We ran DFT (r2SCAN) on NiRh$_{2}$S$_{4}$ (Fd-3m) and found that its volume of the conventional unit cell is 907.8 Å³ and its number of formula units Z is 8.